Simulation summary

Within r²SCAN, tetragonal SnPd4Ba2Sb3 [#115] is found to have a nearest neighbours (Pd–Sb) of 2.72 Å, a nearest neighbours (Pd–Sn) of 2.74 Å and a nearest neighbours (Ba–Pd) of 3.56 Å.

CuSbSe [Pmn21] was studied in r²SCAN, where its nearest neighbours (Cu–Se) equals 2.54 Å and its nearest neighbours (Sb–Se) equals 2.64 Å.

ZrCuZn [P63/mmc] was studied in r²SCAN, where its nearest neighbours (Cu–Zn) equals 2.53 Å and its nearest neighbours (Zr–Zr) equals 2.85 Å.

Within r²SCAN, hexagonal Tl2Sr [#194] is found to have a nearest neighbours (Tl–Tl) of 3.07 Å and a nearest neighbours (Sr–Tl) of 3.40 Å.

Within r2SCAN+U, SrCuZn(PO4)2 [P-1] is found to have a nearest neighbours (P–O) of 1.51 Å, a nearest neighbours (Cu–O) of 1.93 Å, a nearest neighbours (Zn–O) of 1.96 Å and a nearest neighbours (Sr–O) of 2.51 Å.

Within r2SCAN+rVV10, tetragonal In3SbTe2 [#139] is found to have a nearest neighbours (In–Sb) of 2.98 Å and a nearest neighbours (In–Te) of 3.07 Å.

orthorhombic RhPTe [#29] was studied in r²SCAN, where its nearest neighbours (Rh–P) equals 2.38 Å and its nearest neighbours (P–Te) equals 2.51 Å.

rhombohedral Al8InSr5 [#166] was studied in r²SCAN, where its nearest neighbours (Al–Al) equals 2.70 Å, its nearest neighbours (In–Al) equals 3.01 Å and its nearest neighbours (Sr–Al) equals 3.32 Å.

La3Fe2Ru4 [P-1] was studied in r²SCAN, where its nearest neighbours (Fe–Ru) equals 2.60 Å, its nearest neighbours (Fe–Fe) equals 2.61 Å and its nearest neighbours (La–Ru) equals 2.99 Å.

monoclinic C22H12N2 [#14] was studied in r2SCAN+rVV10, where its nearest neighbours (C–H) equals 1.08 Å, its nearest neighbours (C–C) equals 1.22 Å and its nearest neighbours (C–N) equals 1.32 Å.

tetragonal W2VB2 [#127] was studied in r²SCAN, where its nearest neighbours (B–B) equals 1.90 Å, its nearest neighbours (W–B) equals 2.33 Å and its nearest neighbours (V–B) equals 2.36 Å.

Within r2SCAN+rVV10, Sn3BrCl5 [C2/m] is found to have a nearest neighbours (Sn–Cl) of 2.56 Å and a nearest neighbours (Sn–Br) of 2.90 Å.

Within r2SCAN+rVV10, triclinic C11H11ClN5O7Re [#2] is found to have a nearest neighbours (N–H) of 1.02 Å, a nearest neighbours (C–H) of 1.07 Å, a nearest neighbours (C–N) of 1.15 Å, a nearest neighbours (C–O) of 1.15 Å, a nearest neighbours (O–Cl) of 1.44 Å and a nearest neighbours (Re–C) of 1.91 Å.

Within r²SCAN, Na2SrPuF8 [I-4m2] is found to have a nearest neighbours (Pu–F) of 2.27 Å, a nearest neighbours (Na–F) of 2.44 Å and a nearest neighbours (Sr–F) of 2.46 Å.

KZn(BH4)Cl2 [P21/m] was studied in r²SCAN, where its nearest neighbours (B–H) equals 1.20 Å, its nearest neighbours (Zn–H) equals 1.82 Å, its nearest neighbours (Zn–Cl) equals 2.22 Å and its nearest neighbours (K–H) equals 2.73 Å.

Within r2SCAN+U, trigonal IrCoLaO6 [#149] is found to have a nearest neighbours (Co–O) of 1.90 Å, a nearest neighbours (Ir–O) of 1.93 Å and a nearest neighbours (La–O) of 2.43 Å.

monoclinic K6HBr5 [#12] was studied in r2SCAN+rVV10, where its nearest neighbours (K–H) equals 3.05 Å and its nearest neighbours (K–Br) equals 3.21 Å.

Within r²SCAN, monoclinic PtPd3Co2 [#12] is found to have a nearest neighbours (Co–Pd) of 2.52 Å and a nearest neighbours (Co–Pt) of 2.55 Å.

(AsCl3)3(Cl2) [Cm] was studied in r2SCAN+rVV10, where its nearest neighbours (Cl–Cl) equals 2.00 Å and its nearest neighbours (As–Cl) equals 2.17 Å.

Within r²SCAN, Zn5Ga6Al [C2/m] is found to have a nearest neighbours (Zn–Ga) of 2.64 Å and a nearest neighbours (Ga–Al) of 2.70 Å.

Within r2SCAN+rVV10, La3SnSb [Cmmm] is found to have a nearest neighbours (La–Sb) of 3.27 Å and a nearest neighbours (La–Sn) of 3.27 Å.

monoclinic Pt2Ni3Sc4 [#12] was studied in r²SCAN, where its nearest neighbours (Ni–Ni) equals 2.31 Å, its nearest neighbours (Ni–Pt) equals 2.57 Å, its nearest neighbours (Sc–Ni) equals 2.57 Å and its nearest neighbours (Sc–Pt) equals 2.69 Å.

tetragonal CaRbH2F [#123] was studied in r²SCAN, where its nearest neighbours (Ca–F) equals 2.23 Å, its nearest neighbours (Ca–H) equals 2.25 Å and its nearest neighbours (Rb–H) equals 3.17 Å.

Within r²SCAN, orthorhombic Pd4Zr3Ge4 [#71] is found to have a nearest neighbours (Pd–Ge) of 2.46 Å and a nearest neighbours (Zr–Ge) of 2.85 Å.